DFT (PBEsol) run on In6P4SbAs (space group Cm), +1.5% biaxial strain in the (010) plane finished: lowest optical phonon at the zone centre (negative if imaginary) = 33.74 cm⁻¹